Computed values

PtPo$_2$ (P-3m1)
functional: r2SCAN+D4
unit-cell volume (Z = 1): 83.40 Å³

NaKO (P-62m)
functional: r²SCAN
unit-cell volume: 143.3 Å³
number of formula units Z: 3
volume per atom: 15.92 Å³

Bi2Se3 (C2/m)
functional: rVV10
unit-cell volume (10 atoms): 299.8 Å³

Fe$_{17}$ZnMg$_6$O$_{31}$N (P1)
functional: r²SCAN
unit-cell volume: 595.3 Å³
number of atoms in the cell: 56